PET-OMat-S (machine-learned potential) gives tetragonal Sr8Ag (space group I4/mmm) a volume of the conventional unit cell (18 atoms) of 874.3 Å³ and a volume per atom of 48.57 Å³.